| Formula | Space group | Theory | Result |
|---|---|---|---|
| hexagonal In2 Ni4 Sc1 Zr1 | No. 187 | r²SCAN | energy above the ground-state hull 41 meV per atom; cohesive energy per atom 4.56 eV atom⁻¹; N(E$_{F}$) 0.75 per eV per atom; unrenormalised electronic heat capacity coefficient 14.16 mJ/(mol K²); ρ 7.86 g/cm3 |
| monoclinic Am5 O12 Ta2 | No. 12 | r²SCAN | energy above the ground-state hull 44 meV per atom; cohesive energy per atom 6.45 eV atom⁻¹; N(E$_{F}$) 0.38 per eV per atom; unrenormalised electronic heat capacity coefficient 17.1 mJ/(mol K²); ρ 10.42 g/cm3; ΔH$_{f}$ (incl. SOC) -3.245 eV atom⁻¹ |
| antiperovskite La$_{3}$AlC | - | r²SCAN | energy above the ground-state hull 37 meV per atom; cohesive energy per atom 4.88 eV atom⁻¹; N(E$_{F}$) 0.62 per eV per atom; unrenormalised electronic heat capacity coefficient 7.30 mJ/(mol K²); ρ 5.32 g/cm3 |
| LaRu2AsP | I4mm | r²SCAN | energy above the ground-state hull 26 meV per atom; cohesive energy per atom 5.57 eV atom⁻¹; N(E$_{F}$) 0.50 per eV per atom; unrenormalised electronic heat capacity coefficient 5.90 mJ/(mol K²); ρ 8.07 g/cm3 |
| tetragonal H2 Hf2 Pd1 | No. 139 | r²SCAN | energy above the ground-state hull 51 meV per atom; cohesive energy per atom 4.85 eV atom⁻¹; N(E$_{F}$) 0.71 per eV per atom; unrenormalised electronic heat capacity coefficient 8.35 mJ/(mol K²); ρ 12.4 g/cm3; ΔH$_{f}$ (incl. SOC) -0.554 eV atom⁻¹ |
| Cu2ScS3 | C2/m | r²SCAN | energy above the ground-state hull 91 meV per atom; cohesive energy per atom 4.45 eV atom⁻¹; N(E$_{F}$) 0.58 per eV per atom; unrenormalised electronic heat capacity coefficient 8.22 mJ/(mol K²); ρ 4.01 g/cm3 |
| orthorhombic Pd2 Si2 Sr1 | No. 70 | r²SCAN | energy above the ground-state hull 74 meV per atom; cohesive energy per atom 4.55 eV atom⁻¹; N(E$_{F}$) 0.50 per eV per atom; unrenormalised electronic heat capacity coefficient 5.90 mJ/(mol K²); ρ 5.98 g/cm3 |
| monoclinic C3 Gd2 Re2 | No. 12 | r²SCAN | energy above the ground-state hull 0.0 meV per atom; cohesive energy per atom 6.94 eV atom⁻¹; N(E$_{F}$) 0.35 per eV per atom; unrenormalised electronic heat capacity coefficient 5.74 mJ/(mol K²); ρ 11.78 g/cm3; ΔH$_{f}$ (incl. SOC) -0.352 eV atom⁻¹ |
| InGa6Al | P4/mmm | r²SCAN | energy above the ground-state hull 137 meV per atom; cohesive energy per atom 2.74 eV atom⁻¹; N(E$_{F}$) 0.36 per eV per atom; unrenormalised electronic heat capacity coefficient 6.80 mJ/(mol K²); ρ 6.21 g/cm3 |
| LaSnGe | Cmcm | r²SCAN | energy above the ground-state hull 20 meV per atom; cohesive energy per atom 4.43 eV atom⁻¹; N(E$_{F}$) 0.46 per eV per atom; unrenormalised electronic heat capacity coefficient 3.27 mJ/(mol K²); ρ 6.64 g/cm3; ΔH$_{f}$ (incl. SOC) -0.738 eV atom⁻¹ |
| Mo5Cr4 | I4/mmm | r²SCAN | energy above the ground-state hull 131 meV per atom; cohesive energy per atom 4.55 eV atom⁻¹; N(E$_{F}$) 0.32 per eV per atom; unrenormalised electronic heat capacity coefficient 6.75 mJ/(mol K²); ρ 8.76 g/cm3 |
| monoclinic Al1 Hf2 Sn1 | No. 11 | r²SCAN | energy above the ground-state hull 109 meV per atom; cohesive energy per atom 5.26 eV atom⁻¹; N(E$_{F}$) 0.44 per eV per atom; unrenormalised electronic heat capacity coefficient 4.12 mJ/(mol K²); ρ 10.1 g/cm3; ΔH$_{f}$ (incl. SOC) -0.366 eV atom⁻¹ |
| Sc6MgMn2 | Immm | r²SCAN | energy above the ground-state hull 72 meV per atom; cohesive energy per atom 3.58 eV atom⁻¹; N(E$_{F}$) 0.96 per eV per atom; unrenormalised electronic heat capacity coefficient 20.34 mJ/(mol K²); ρ 3.33 g/cm3 |
| monoclinic Ru6 Si1 V5 | No. 10 | r²SCAN | energy above the ground-state hull 1 meV per atom; cohesive energy per atom 5.92 eV atom⁻¹; N(E$_{F}$) 0.63 per eV per atom; unrenormalised electronic heat capacity coefficient 17.8 mJ/(mol K²); ρ 9.31 g/cm3 |
| trigonal Ba1 Ga1 O6 Te1 | No. 163 | r²SCAN | energy above the ground-state hull 118 meV per atom; cohesive energy per atom 4.45 eV atom⁻¹; N(E$_{F}$) 0.69 per eV per atom; unrenormalised electronic heat capacity coefficient 14.76 mJ/(mol K²); ρ 5.29 g/cm3; ΔH$_{f}$ (incl. SOC) -1.755 eV atom⁻¹ |
| rhombohedral Pd2 Zn7 Zr3 | No. 166 | r²SCAN | energy above the ground-state hull 45 meV per atom; cohesive energy per atom 3.38 eV atom⁻¹; N(E$_{F}$) 0.54 per eV per atom; unrenormalised electronic heat capacity coefficient 15.4 mJ/(mol K²); ρ 8.07 g/cm3 |
| L10 MnPt | - | r²SCAN | energy above the ground-state hull 0.0 meV per atom; cohesive energy per atom 5.21 eV atom⁻¹; N(E$_{F}$) 0.09 per eV per atom; unrenormalised electronic heat capacity coefficient 0.42 mJ/(mol K²); ρ 14.13 g/cm3; ΔH$_{f}$ (incl. SOC) -0.739 eV atom⁻¹ |
| Zr4IrN2 | Cmcm | r²SCAN | energy above the ground-state hull 22 meV per atom; cohesive energy per atom 7.08 eV atom⁻¹; N(E$_{F}$) 0.41 per eV per atom; unrenormalised electronic heat capacity coefficient 6.72 mJ/(mol K²); ρ 8.89 g/cm3; ΔH$_{f}$ (incl. SOC) -1.444 eV atom⁻¹ |
| hexagonal Au1 B1 Ni3 Y1 | No. 191 | r²SCAN | energy above the ground-state hull 0.0 meV per atom; cohesive energy per atom 5.16 eV atom⁻¹; N(E$_{F}$) 0.45 per eV per atom; unrenormalised electronic heat capacity coefficient 6.42 mJ/(mol K²); ρ 9.71 g/cm3; ΔH$_{f}$ (incl. SOC) -0.554 eV atom⁻¹ |
| orthorhombic In2 Pd8 Se1 | No. 71 | r²SCAN | energy above the ground-state hull 56 meV per atom; cohesive energy per atom 4.04 eV atom⁻¹; N(E$_{F}$) 0.42 per eV per atom; unrenormalised electronic heat capacity coefficient 10.8 mJ/(mol K²); ρ 10.64 g/cm3 |
| LaMg4Ru | Pmma | r²SCAN | energy above the ground-state hull 2 meV per atom; cohesive energy per atom 3.00 eV atom⁻¹; N(E$_{F}$) 0.60 per eV per atom; unrenormalised electronic heat capacity coefficient 8.52 mJ/(mol K²); ρ 3.98 g/cm3 |
| orthorhombic Ga2 La3 Ni2 | No. 57 | r²SCAN | energy above the ground-state hull 9 meV per atom; cohesive energy per atom 4.36 eV atom⁻¹; N(E$_{F}$) 0.66 per eV per atom; unrenormalised electronic heat capacity coefficient 10.85 mJ/(mol K²); ρ 7.14 g/cm3 |
| hexagonal B1 Nb2 Sb1 | No. 194 | r²SCAN | energy above the ground-state hull 75 meV per atom; cohesive energy per atom 5.93 eV atom⁻¹; N(E$_{F}$) 0.32 per eV per atom; unrenormalised electronic heat capacity coefficient 3.00 mJ/(mol K²); ρ 8.01 g/cm3; ΔH$_{f}$ (incl. SOC) -0.529 eV atom⁻¹ |
| hexagonal Er6 Mn1 Te2 | No. 189 | r2SCAN+rVV10 | energy above the ground-state hull 0.0 meV per atom; N(E$_{F}$) 0.52 per eV per atom; unrenormalised electronic heat capacity coefficient 10.98 mJ/(mol K²); ρ 9.34 g/cm3; net moment of the non-4f electrons 0.92 μB per formula unit; ΔH$_{f}$ (incl. SOC) -0.719 eV atom⁻¹ |